First-principles data

Q: What does HSE06 with r2SCAN's spin-orbit shift give for 1L-ZrSeS/1L-GeBi$_{2}$Te$_{4}$?
A: The calculated band gap E$_{g}$ of ZrSeS is 1.38 eV.